When P-doped NiSi(212)/Si(001) interface (P on Si site) (1.69 x 10^14 cm^-2) is calculated with r2SCAN meta-GGA (remark: a nearly equal site gives another shift; the contact is strongly strained; the reference site may not be converged; an idealized interface; this method failed its lab check), the interfacial segregation energy (Si bulk reference) is -0.76 eV, the interfacial segregation energy relative to bulk NiSi is -0.61 eV and the transfer energy from bulk Si to bulk NiSi is -0.15 eV.